trigonal Al₃GaN₃P [P3m1, No. 156] by PBE => volume of the conventional unit cell 102.6 Å³, number of formula units Z 1
NiPtAg2Ru4 [P4/mmm] by PET-OMat-S (machine-learned potential) => cell volume (16 atoms) 236.9 Å³
orthorhombic SrCaRh₄Sn₄ intermetallic [Cmmm, No. 65] by r2SCAN => unit cell volume 443.4 Å³, number of formula units Z 2
CuAu-ordered GaInP₂ [P-4m2, No. 115] by PBEsol => unit cell volume 90.54 Å³, number of formula units Z 1, volume per atom 22.64 Å³